DFT results

Crystal; Symmetry; Method; Colour parameter L*; CIELAB a* (+ red, − green); CIELAB b*; Chroma C*
Eu3O(OH)4; P-3m1; r2SCAN+rVV10; 39; -2; 3; 4